BeInAlSeS3 in P1, triclinic; DFT-PBEsol; unit-cell volume: 148.8 Å³; number of atoms in the cell: 7
ordered ZrGe0.5Si0.5O4 in I-4, tetragonal; DFT (LDA); unit cell volume (24 atoms): 236.8 Å³
TmAgP2Se6 in P-31c, trigonal; r2SCAN+rVV10; volume of the unit cell: 501.4 Å³; number of atoms in the cell: 20
K2BiRuO6 in Fm-3m; MACE-MPA-0 (machine-learned potential); unit-cell volume (40 atoms): 604.5 Å³; volume per atom: 15.11 Å³
BaSiP2O8 in C2/m, monoclinic; DFT-PBEsol; unit cell volume (Z = 2): 298.4 Å³
CsCO3 in R-3c, rhombohedral; MS2; unit cell volume (hexagonal axes, 30 atoms): 709.0 Å³; volume per atom: 23.63 Å³
NaTi2CP in P4mm, tetragonal; DFT-PBEsol; unit cell volume: 93.56 Å³; number of atoms in the cell: 5
WC-type ZrSe; OFR2; volume of the unit cell: 39.42 Å³; number of atoms in the cell: 2
La2Pt2SiGe3 in Amm2; PET-OMat-S (machine-learned potential); conventional cell volume (16 atoms): 337.5 Å³; volume per atom: 21.09 Å³
Mg2Ga2O5 in R3m, rhombohedral; DFT-PBEsol; unit cell volume (hexagonal axes, 27 atoms): 295.9 Å³; volume per atom: 10.96 Å³
Sc2TiAl6 in I41/amd, tetragonal; DFT-r2SCAN; unit cell volume: 621.0 Å³; number of atoms in the cell: 36
CdS in R3m; DFT-r2SCAN; volume of the unit cell (hexagonal axes): 762.0 Å³; number of atoms in the cell: 30; volume per atom: 25.40 Å³
PtAgCu2 in P4/mmm, tetragonal; EAM (force field); conventional cell volume: 54.65 Å³; number of formula units Z: 1
BaSrZrPbO6 in Pmmm, orthorhombic; rVV10+U; cell volume (Z = 1): 154.5 Å³
Sr2Cu4AlSi3 in P-4m2, tetragonal; DFT-r2SCAN; conventional cell volume: 175.1 Å³; number of atoms in the cell: 10
VCo2NiSi2 in P21/m, monoclinic; PET-OMat-S (machine-learned potential); volume of the conventional unit cell: 138.5 Å³; number of formula units Z: 2